Q: What does DFT (r2SCAN) give for VO5P (space group P4/n)?
A: The unit cell volume is 159.5 Å³ and the number of formula units Z is 2.

Task: estimate the MACE-MPA-0 (machine-learned potential) result for TiHfMgO5 (space group Cmc21).
Answer: unit cell volume 404.2 Å³, number of formula units Z 4 and volume per atom 12.63 Å³

Task: estimate the DFT-PBEsol result for InHgSbSe (space group R3m).
Answer: unit cell volume (hexagonal axes) 383.6 Å³ and number of atoms in the cell 12

Q: What does hybrid DFT (HSE06) give for hcp Mn (space group P63/mmc)?
A: The unit cell volume is 20.23 Å³ and the number of atoms in the cell is 2.

Task: estimate the SevenNet-0 (machine-learned potential) result for PdTi austenite.
Answer: unit cell volume 32.19 Å³ and number of formula units Z 1

Q: What does PBE+U give for CrRb2O3 (space group Cmce)?
A: The unit cell volume (48 atoms) is 963.8 Å³ and the volume per atom is 20.08 Å³.

Q: What does DFT-PBEsol give for Sr3O2S (space group P-3m1)?
A: The unit cell volume (Z = 1) is 118.9 Å³.

Q: What does DFT-PBEsol give for Ni2CoFeB2 (space group Fmm2)?
A: The unit cell volume is 204.1 Å³ and the number of formula units Z is 4.

Q: What does rev-vdW-DF2 give for SbICl6 (space group P-421m)?
A: The unit cell volume (16 atoms) is 532.2 Å³.

Task: estimate the r²SCAN+rVV10 result for CrLiGe2O6 (space group C2/c).
Answer: unit cell volume 440.3 Å³, number of atoms in the cell 40 and volume per atom 11.01 Å³

Task: estimate the DFT-PBEsol result for hexagonal diamond Sn (space group P63/mmc).
Answer: unit cell volume 139.3 Å³, number of atoms in the cell 4 and volume per atom 34.83 Å³

Q: What does DFT (r2SCAN) give for Hg3Cd2Te5 (space group R3m)?
A: The unit cell volume (hexagonal axes) is 1062 Å³ and the number of formula units Z is 3.

Q: What does DFT-PBEsol give for RaAs2O6 (space group P-31m)?
A: The unit cell volume is 126.7 Å³ and the number of formula units Z is 1.

Task: estimate the DFT (r2SCAN) result for MnGeO4 (space group Cmmm).
Answer: unit cell volume 111.7 Å³, number of atoms in the cell 12 and volume per atom 9.310 Å³

Task: estimate the DFT-PBE result for PdKRbTe2 (space group Cmc21).
Answer: unit cell volume (20 atoms) 748.2 Å³ and volume per atom 37.41 Å³

Task: estimate the rev-vdW-DF2 result for TeMoO6 (space group P21/m).
Answer: unit cell volume 199.3 Å³ and number of formula units Z 2

Q: What does DFT (r2SCAN) give for quartz (SiO2) (space group P3121)?
A: The unit cell volume is 113.6 Å³ and the number of formula units Z is 3.

Q: What does SevenNet-l3i5 (machine-learned potential) give for Ga5Al3Te2Se2S4 (space group P1)?
A: The unit cell volume is 433.2 Å³, the number of atoms in the cell is 16 and the volume per atom is 27.07 Å³.

Q: What does DFT (r2SCAN) give for Al2ZnGeN4 (space group I-42m)?
A: The unit cell volume is 173.6 Å³, the number of formula units Z is 2 and the volume per atom is 10.85 Å³.

Task: estimate the DFT (r2SCAN) result for cubic perovskite MoBaO3 (space group Pm-3m).
Answer: unit cell volume (5 atoms) 65.86 Å³ and volume per atom 13.17 Å³

Q: What does PET-OMAD-S (machine-learned potential) give for AlIrLa (space group Pnma)?
A: The unit cell volume is 246.0 Å³ and the number of atoms in the cell is 12.

Q: What does DFT (LDA) give for ScKCs2Cl6 (space group Fm-3m)?
A: The unit cell volume (Z = 4) is 1176 Å³ and the volume per atom is 29.40 Å³.

Task: estimate the r²SCAN+rVV10 result for gamma-Nb4N3 (space group I4/mmm).
Answer: unit cell volume (14 atoms) 165.5 Å³

Task: estimate the DFT-PBE result for rock-salt BaS (space group Fm-3m).
Answer: unit cell volume (8 atoms) 268.0 Å³